DFT results

DFT-PBE run on ordered NiGe0.625Si0.375 [No. 6] finished: unit cell volume = 210.7 Å³, number of atoms in the cell = 16
MACE-MPA-0 (machine-learned potential) run on In2AlP2As [Imm2] finished: unit cell volume (12 atoms) = 305.0 Å³, volume per atom = 25.41 Å³
DFT-r2SCAN run on LiTaO3 [Pm-3m] finished: unit cell volume = 60.93 Å³, number of formula units Z = 1
r2SCAN+rVV10 run on Y2Cr2S5 [No. 61] finished: unit cell volume (Z = 8) = 1425 Å³
DFT (LDA) run on Sc2SnO2 [No. 139] finished: unit cell volume (10 atoms) = 161.1 Å³, volume per atom = 16.11 Å³
PET-OMat-S+D3(BJ) (machine-learned potential) run on K2TlVSe4 [No. 121] finished: unit cell volume (16 atoms) = 469.0 Å³, volume per atom = 29.31 Å³
r2SCAN-L run on CsSmCdSe3 [Cmcm] finished: unit cell volume (24 atoms) = 785.5 Å³, volume per atom = 32.73 Å³
MACE-MPA-0 (machine-learned potential) run on Au2InSn [Pm] finished: unit cell volume (4 atoms) = 89.05 Å³, volume per atom = 22.26 Å³
r2SCANh run on HfSi26C27 [No. 216] finished: unit cell volume = 2262 Å³, number of atoms in the cell = 216
DFT (LDA) run on Li8Sn [No. 139] finished: unit cell volume (18 atoms) = 324.8 Å³
MACE-MPA-0 (machine-learned potential) run on ScInSe2 [No. 8] finished: unit cell volume (Z = 2) = 207.9 Å³
DFT-r2SCAN run on Cu2SiO3 [No. 15] finished: unit cell volume = 617.3 Å³, number of formula units Z = 8, volume per atom = 12.86 Å³